- K2Li2PbO4 (C2/m): DFT (PBEsol) min. optical phonon freq. at Γ (imag. as negative) 73.08 cm^-1
- Cu2SiS3 (Cmc21), Si on S's site, site 4a at 0 0.34 0.84, in the growth that favours it most: r²SCAN with HSE06 band edges (remark: further charges may be stable) formation energy for EF in the middle of the band gap 1.59 eV